First-principles data

We ran r²SCAN on Al1 As2 Li1 Si1 (space group R3m) and found that its total spin moment is 0.00 μB per formula unit. We ran r2SCAN+rVV10 on MnVTe2 (space group R-3m) and found that its total spin moment per formula unit is 0.00 μB. When La2CuSiAs (space group P63/mmc) is calculated with r²SCAN, the net moment per formula unit is 0.00 μB. We ran r²SCAN on As3 Ga2 Sr1 Y1 (space group P3m1) and found that its total spin moment is 0.00 μB/formula unit. We ran r2SCAN+rVV10 on Al2MoSe4 (space group C2/c) and found that its net magnetic moment is 0.00 μB/formula unit. We ran r2SCAN+rVV10 on potassium tin trichloride (KSnCl$_3$) (space group P$\bar{3}$1m) and found that its total magnetic moment per formula unit is 0.00 μ_B. When zinc orthosilicate phase II is calculated with r²SCAN, the net moment is 0.00 μB/formula unit. We ran LDA on Co1 Ni1 Pt2 (space group P$\bar{1}$) (remark: another spin order may be lower) and found that its magnetic moment per formula unit is 3.06 μB.